First-principles data

formula & case & method & minimum energy found with respect to the nearest pair for charge 0 and defect–defect distance 4.7 Å [eV] \\
\hline
zinc-blende ZnSe & Al_Zn-N_Se associate & r²SCAN & 0.61 \\